Q: What does DFT-r2SCAN give for ScAs5 (P2_1/m, monoclinic)?
A: The volume of the conventional unit cell is 268.6 Å³, the number of formula units Z is 2 and the volume per atom is 22.38 Å³.

Task: estimate the DFT-PBE result for RuIrGeSi (Pmn2_1, orthorhombic).
Answer: volume of the conventional unit cell 116.7 Å³, number of formula units Z 2 and volume per atom 14.59 Å³

Q: What does r²SCAN+rVV10 give for C6H16N6O6 (P2_1/c, monoclinic)?
A: The volume of the conventional unit cell (Z = 2) is 559.6 Å³ and the volume per atom is 8.230 Å³.

Q: What does r²SCAN+rVV10 give for PdGeTe4 (Cmc2_1, orthorhombic)?
A: The volume of the conventional unit cell (Z = 4) is 681.8 Å³.

Q: What does DFT-PBEsol give for MnBaSb2 (I4/mmm, tetragonal)?
A: The volume of the conventional unit cell (16 atoms) is 463.3 Å³ and the volume per atom is 28.96 Å³.

Q: What does GFN1-xTB (tight binding) give for ordered Ga1.5Al0.5O3 (Cm, monoclinic)?
A: The volume of the conventional unit cell is 222.2 Å³ and the number of atoms in the cell is 20.

Task: estimate the SevenNet-0 (machine-learned potential) result for CoNi3W8 (Pm-3m).
Answer: volume of the conventional unit cell 190.7 Å³ and number of formula units Z 1

Q: What does HISS give for SrBaAsI (R3m, rhombohedral)?
A: The volume of the conventional unit cell (hexagonal axes, 12 atoms) is 467.3 Å³.

Q: What does DFT (LDA) give for TiCl2Br2 (Cmmm, orthorhombic)?
A: The volume of the conventional unit cell (10 atoms) is 326.3 Å³.

Q: What does r²SCAN+rVV10 give for SnCsCl3 (R3m, rhombohedral)?
A: The volume of the conventional unit cell (hexagonal axes) is 509.9 Å³ and the number of atoms in the cell is 15.

Task: estimate the DFT (LDA) result for Mg2Li2SbP (P4mm, tetragonal).
Answer: volume of the conventional unit cell (6 atoms) 121.9 Å³

Q: What does DFT-PBEsol give for AlGaAs2 (P3m1, trigonal)?
A: The volume of the conventional unit cell is 91.07 Å³ and the number of formula units Z is 1.

Task: estimate the DFT-r2SCAN result for Cs3(CN)2Cl (P-3m1).
Answer: volume of the conventional unit cell 225.5 Å³, number of atoms in the cell 8 and volume per atom 28.19 Å³

Task: estimate the DFT-PBEsol result for PtAg2Cu3 (R3m).
Answer: volume of the conventional unit cell (hexagonal axes, 18 atoms) 250.1 Å³ and volume per atom 13.89 Å³

Task: estimate the r²SCAN+U result for NiPtF6 (Fm-3m).
Answer: volume of the conventional unit cell 482.6 Å³ and number of formula units Z 4

Task: estimate the DFT-r2SCAN result for MnSi2 (Cmcm).
Answer: volume of the conventional unit cell 142.0 Å³, number of formula units Z 4 and volume per atom 11.83 Å³

Task: estimate the BLYP result for Tl6SI4 (P4/mnc, tetragonal) (remark: it relaxed far from the starting structure).
Answer: volume of the conventional unit cell 1111 Å³ and number of formula units Z 2

Q: What does PBE+D3(BJ) give for AgKO (I4/mmm, tetragonal)?
A: The volume of the conventional unit cell (24 atoms) is 527.1 Å³ and the volume per atom is 21.96 Å³.

Q: What does DFT-PBEsol give for FeSb2 (Pnnm, orthorhombic)?
A: The volume of the conventional unit cell (6 atoms) is 115.8 Å³ and the volume per atom is 19.29 Å³.

Q: What does DFT-r2SCAN give for ordered AlP0.5As0.5 (Cm, monoclinic)?
A: The volume of the conventional unit cell is 519.3 Å³ and the number of atoms in the cell is 24.

Q: What does DFT-r2SCAN give for CdCu2O2 (C2/c, monoclinic)?
A: The volume of the conventional unit cell is 263.6 Å³ and the number of atoms in the cell is 20.

Task: estimate the DFT-PBE result for Sc5N4P (I4/m).
Answer: volume of the conventional unit cell 258.7 Å³, number of formula units Z 2 and volume per atom 12.93 Å³

Task: estimate the MACE-MPA-0 (machine-learned potential) result for Ge2Si3 (Imma).
Answer: volume of the conventional unit cell 428.5 Å³ and number of formula units Z 4

Task: estimate the PET-OMAD-S (machine-learned potential) result for Ga2CuAu4Y (P4/mmm, tetragonal).
Answer: volume of the conventional unit cell (Z = 1) 138.5 Å³ and volume per atom 17.31 Å³

Q: What does r²SCAN+rVV10 give for PbGeS2 (P21/m)?
A: The volume of the conventional unit cell (8 atoms) is 190.2 Å³.

Task: estimate the DFT-r2SCAN result for Sc2Cu5NiGe (Cm).
Answer: volume of the conventional unit cell (18 atoms) 254.2 Å³

Q: What does DFT-PBEsol give for WV4C4N (R-3m, rhombohedral)?
A: The volume of the conventional unit cell (hexagonal axes, 30 atoms) is 270.3 Å³ and the volume per atom is 9.011 Å³.

Q: What does SCAN give for GaCu2Sr (R-3m, rhombohedral)?
A: The volume of the conventional unit cell (hexagonal axes, Z = 3) is 245.0 Å³.

Q: What does MACE-MPA-0+D3(BJ) (machine-learned potential) give for GaAl3O6 (R32)?
A: The volume of the conventional unit cell (hexagonal axes) is 532.7 Å³ and the number of formula units Z is 6.

Q: What does DFT-PBEsol give for LaIrZn (P-6m2)?
A: The volume of the conventional unit cell is 63.62 Å³ and the number of atoms in the cell is 3.

Task: estimate the DFT-PBEsol result for BiCaK (P4/nmm, tetragonal).
Answer: volume of the conventional unit cell 238.4 Å³ and number of formula units Z 2

Task: estimate the r²SCAN+rVV10 result for NiSi2S5 (P63/mmc).
Answer: volume of the conventional unit cell 306.4 Å³, number of formula units Z 2 and volume per atom 19.15 Å³